Simulation summary

Ba2AgAu3Al4 (P-4m2) / DFT (r2SCAN) / interband ε2 (3 eV): 6.6 / interband ε2 (5 eV): 6.1
FeRhCu (#129) / DFT (r2SCAN) / mean Bader basin volume (Fe): 10.9 Å³ / mean Bader basin volume (Rh): 15.9 Å³ / mean Bader basin volume (Cu): 11.1 Å³
GaAsSSe3 (P1) / DFT (r2SCAN) / volume: 27 Å³/atom
PbCu2MnCl6 (#148) / hybrid DFT (HSE06) / calculated band gap: 3.7 eV
CrGa2Sb2 (Ibam), (010) surface, 5.8 Å film / hybrid DFT (HSE06) / calculated band gap: 0.0 eV
PtNi4Al5 (#83) / PET-OMat-S (machine-learned potential) / volume: 13 Å³/atom
Ca2MgPt4Ge3 (P-4m2) / DFT (r2SCAN) / interband ε2 (0.5 eV): 91 / interband ε2 (0.75 eV): 44 / interband ε2 (1 eV): 25 / interband ε2 (1.25 eV): 23 / interband ε2 (1.5 eV): 20 / interband ε2 (2 eV): 10
ErNi4As2 (#136) / DFT (r2SCAN) / states at the Fermi level: 0.68 per eV per atom
Ca5PbBr12 (#12) / r2SCAN shifted to the HSE06 gap with spin–orbit coupling / refractive index at long wavelengths: 1.86 / electronic permittivity: 3.47 / refractive index at 589 nm: 1.92 / birefringence at long wavelengths: 0.050 / birefringence at 589 nm: 0.056 / Abbe number: 23
Cs2TaNiS4 (#70) / hybrid DFT (HSE06) / sizes of the largest moments within atomic spheres (Ni): 0.90 μB
I-42d MgGeAs2(100) on I-42d ZnGeAs2(100), fit 2 / r2SCAN+rVV10 with dielectric-dependent hybrid r2SCAN band edges (remark: not checked against measurements) / valence offset (film less substrate): -0.47 eV / conduction offset (film less substrate): 0.24 eV
dirubidium uranium hexachloride (Rb2UCl6) (#12) / r2SCAN+U / effective density of valence states at 300 K: 5.5e+20 per cm³ / distance to the next valence band of its spin: 0.05 eV / distance to the valence top of the other spin: 1.64 eV
Li2CaMg2ON2 (R-3m) / r2SCAN+U ΔSCF, scaled to measurement / estimated energy of Ce³⁺'s lowest 4f-5d absorption: 1.74 eV
zinc-blende beryllium telluride, v(Te) / hybrid DFT (HSE06) (remark: further charges may be stable) / transition level above valence band (+2/+1): 1.25 eV / transition level below conduction band (+2/+1): 1.44 eV / transition level above valence band (+1/0): 1.47 eV / transition level below conduction band (+1/0): 1.22 eV / transition level above valence band (0/-2): 2.13 eV / transition level below conduction band (0/-2): 0.56 eV
KMnPO3F3 (P21/c) / r2SCAN+U shifted to the HSE06 gap / refractive index at 589 nm (along b): 1.58 / refractive index at 589 nm (at 39° from a): 1.60 / refractive index at 589 nm (at 14° from c): 1.68
TlSe-type thallium indium telluride, electrons in the conduction band / HSE06 with spin–orbit coupling / highest power factor over relaxation time (300 K): 12 ×10¹⁰ W/(m K² s) / highest power factor over relaxation time (600 K): 35 ×10¹⁰ W/(m K² s) / highest power factor over relaxation time (900 K): 58 ×10¹⁰ W/(m K² s)
RhNiP(10-10) slab (#189), 20.4 Å thick layer / SevenNet-0 (machine-learned potential) / surface energy: 1.0 J/m2
sellaite (magnesium difluoride) / QSGW / calculated band gap: 13.8 eV [experiment: band gap = 12.2 eV]
TlY(CO3)2 (C2/c) / r2SCAN shifted to the HSE06 gap / onset of direct absorption at 1 per μm: 6.09 eV / calculated onset above band gap: 0.38 eV / onset of direct absorption at 10 per μm: 6.27 eV / direct absorption at 589 nm: 0.00 per μm / efficiency of an ideal solar cell 0.5 μm thick by direct absorption: 0.0 %
TaV5Ru6 (Cmmm) / DFT (r2SCAN) / resistivity times mean free path along worst axis: 11.0 ×10⁻¹⁶ Ω m² / spin polarisation of current: -2 %
Fe2Ni (#63) / r2SCAN with spin–orbit coupling / spin magnetisation: 2.19 T
MoFe11C4 (P1) / DFT (r2SCAN) / formation energy: 0.2 eV/atom
La2FeAlO6 (I4/m), (100) surface, 10.8 Å film / WC (remark: not the ground state) / surface ionization energy: 4.8 eV
Ga3BN4(0 1 0) slab (#8), top layer Ga3BN4, then Ga3BN4 / DFT (r2SCAN) / outer atoms move out from slab middle (B): -0.50 Å